First-principles data

Within HSE, HfGeO4 [Pmmm] is found to have a calculated band gap of 3.0 eV.

Within GGA-PBEsol, InGa<sub>5</sub>BSb<sub>7</sub> [R3m] is found to have a lowest optical phonon at the zone centre (negative if imaginary) of 24.77 cm⁻¹.

ZnIn<sub>2</sub>GeN<sub>4</sub> [I-4] was studied in r²SCAN, where its density equals 6.59 g/cm³, its energy above competing phases equals 34 meV/atom and its cohesive energy equals 3.83 eV/atom.

Ba<sub>3</sub>WO<sub>6</sub> [C2/m] was studied in r²SCAN, where its electron effective mass equals 0.81 m_e.

Within GGA-PBEsol, Ga2Al3As4Sb [Imm2] is found to have an electron effective mass of 0.08 m_e.

A Ga<sub>W</sub> center in a sheet of WSeTe (Ga doping level: 25%) was studied in PBEsol+SOC, where its density of states within about 0.4 eV of the Fermi level equals 0.427 states/eV per atom.

CuInAl<sub>4</sub>Se<sub>8</sub> [C2] was studied in r²SCAN, where its electronic permittivity equals 6.19, its ionic permittivity equals 2.73, its refractive index equals 2.49, its birefringence equals 0.023, its reflectance below the gap equals 0.182 and its electronic polarisability equals 52.5 Å³ per formula unit.

Zr on Bi's site in Bi(HSeO3)(SeO3) [Cc] (in the growth that favours it most) was studied in r2SCAN+rVV10 with HSE06 band edges, where its formation energy with Fermi level at valence band top (charge +1) equals -1.02 eV, its formation energy with Fermi level at valence band top (charge 0) equals 1.80 eV and its formation energy with Fermi level at valence band top (charge -1) equals 4.21 eV.

C<sub>10</sub>H<sub>8</sub>Br<sub>2</sub>Cl<sub>2</sub>Sb<sub>2</sub>Pt [P-1] was studied in HSE06+D3(BJ), where its formation energy equals 0.1 eV/atom.

YBO<sub>3</sub>(100) on Ag<sub>2</sub>ZnSnS<sub>4</sub>(103) was studied in r2SCAN+rVV10, where its shortest distance across equals 1.95 Å.

Within r²SCAN, AcScGa2O6 [R-3] is found to have an electron effective mass of 0.41 m_e.

La<sub>2</sub>Pd<sub>4</sub>Zn<sub>3</sub>Ga [P-4m2] was studied in r²SCAN, where its interband ε2 (0.5 eV) equals 96, its interband ε2 (0.75 eV) equals 55, its interband ε2 (1 eV) equals 40, its interband ε2 (1.25 eV) equals 23, its interband ε2 (1.5 eV) equals 19 and its interband ε2 (2 eV) equals 14.